Computed values

wurtzite zinc(II) selenide (ZnSe), P = 3 GPa; DFT-PBEsol; entropy at 298.15 K: 71.40 J/(mol K); vs experiment: ZnSe (α, F-43m) at ambient pressure: standard entropy = 68.1 J/(mol K) (298.15 K, Knudsen effusion)
MgBe2P2 (P-3m1); DFT (r2SCAN); entropy at 298.15 K: 91.30 J/(mol K)
AuPt2 (P-3m1); PET-OMAD-S (machine-learned potential); entropy at 298.15 K: 127.14 J/(mol K)
CaPd2Ga3 (P6/mmm); PET-OMAD-S (machine-learned potential); entropy at 298.15 K: 234.42 J/(mol K)
magnesium tin nitride (MgSnN2) (P3m1); DFT (r2SCAN); entropy at 298.15 K: 70.48 J/(mol K)
CaMgSn (P4/nmm); DFT-PBEsol; entropy at 298.15 K: 108.66 J/(mol K)
TaVB4 (P6/mmm); PET-OMAD-S (machine-learned potential); entropy at 298.15 K: 82.26 J/(mol K)
niobium diboride (NbB2) (R-3m); DFT (r2SCAN); entropy at 298.15 K: 45.30 J/(mol K); vs experiment: NbB2 (hexagonal, P6/mmm): standard entropy = 37.4 J/(mol K) (298 K)
CaHfN2 (R-3m); PET-OMAD-S (machine-learned potential); entropy at 298.15 K: 78.72 J/(mol K)
layered hexagonal MgMoN2, P = 6 GPa; PET-OMAD-S (machine-learned potential); entropy at 298.15 K: 46.36 J/(mol K)
RbI (P63/mmc); PET-OMAD-S (machine-learned potential); entropy at 298.15 K: 120.34 J/(mol K); vs experiment: RbI (Fm-3m): standard entropy = 118.4 J/(mol K) (298 K)
Pb2SSe (R-3m); DFT (r2SCAN); entropy at 298.15 K: 194.12 J/(mol K)